Computed values

[r²SCAN] 6H-Ba4Ta2O9 in P6_3/m, interstitial magnesium (Mg(i)): binding energy of one added Mg atom = -1.94 eV, voltage for one added Mg atom = -0.97 V, volume that one added Mg atom takes up = -53.4 Å³, change of the cell's net moment with one Mg atom added = 0.00 μB